Simulation summary

## Hf7SiO16 in P1
r²SCAN results
bulk modulus: 172 GPa

## InFeVBr6 in P312
PBEsol results
remark: not the ground state
bulk modulus: 17 GPa

## Hf2PdSb3 in P-4m2
PBEsol results
bulk modulus: 115 GPa

## Ba4BiAsO in Cmcm
r2SCAN+rVV10 results
bulk modulus: 39 GPa

## Fe6AlB2 in Immm
r²SCAN results
bulk modulus: 181 GPa

## Ti2TaV3C4 in R-3m
r²SCAN results
bulk modulus: 242 GPa

## Sn2Pb2S3Se in Pmmm
PET-OMat-S (machine-learned potential) results
bulk modulus: 50 GPa

## Sc3AlSe4Te2 in C2
HSE06 results
bulk modulus: 48 GPa

## BaYb2O4 in Pnma
r²SCAN results
bulk modulus: 130 GPa

## AgSn2GeTe4 in P2/m
r2SCAN+rVV10 results
bulk modulus: 55 GPa

## Rb3Co(CN)6 in P21/c
r²SCAN results
bulk modulus: 18 GPa

## WMoPtAl in F-43m
PBEsol results
bulk modulus: 246 GPa

## B3N2P in C222
GFN1-xTB (tight binding) results
bulk modulus: 272 GPa

## CsK5P2 in P3m1
PBEsol results
bulk modulus: 15 GPa

## Sr3Ca3GeO8 in C2/m
PBEsol results
bulk modulus: 103 GPa

## Sc4PtZn3 in Pmmm
r²SCAN results
bulk modulus: 95 GPa

## Ti2Ge3Si in C2221
r²SCAN results
bulk modulus: 128 GPa

## Nb5Fe4Si4 in I4/m
r²SCAN results
bulk modulus: 192 GPa

## Ga4BiSb3 in P-43m
PBEsol results
bulk modulus: 49 GPa

## VNiP in Pnma
r²SCAN results
bulk modulus: 181 GPa

## ZnGa2Se2S2 in P-42m, 2 + 2 superlattice
PET-OMAD-S (machine-learned potential) results
bulk modulus: 50 GPa

## Ba2SnSbO6 in I4/mmm
r2SCAN+rVV10 results
bulk modulus: 151 GPa

## Zr4GeC2Sb in P-6m2
r²SCAN results
bulk modulus: 147 GPa

## Ga (gallium) in Cmce
r²SCAN results
bulk modulus: 64 GPa
measured: bulk modulus = 56.9 GPa (300 K)

## Sc4TiN5 in C2/m
r²SCAN results
bulk modulus: 228 GPa

## Ca3Fe2N4 in Imm2
r²SCAN results
bulk modulus: 78 GPa

## Sr2YCu3O6 in P4/mmm
r²SCAN results
bulk modulus: 120 GPa

## Ba2HgSb2 in Cmc21
r2SCAN+rVV10 results
bulk modulus: 33 GPa

## ScHf4P5 in R-3m
r²SCAN results
bulk modulus: 140 GPa

## AuCu2AsTe4 in I-42m
PET-OMat-S (machine-learned potential) results
bulk modulus: 51 GPa

## Cu9Sc5Se12 in P31m
r2SCAN+rVV10 results
bulk modulus: 77 GPa

## YbMgNiH4 in P213
r²SCAN results
bulk modulus: 54 GPa